First-principles data

* BaAgZrF7 [Pnma]: r2SCAN shifted to the HSE06 gap long-wavelength limit of the optical refractive index n_∞ 1.58, ε_∞ 2.51, 589 nm refractive index 1.60, Δn (long-wavelength limit) 0.021, birefringence at a wavelength of 589 nm 0.022, Abbe value 76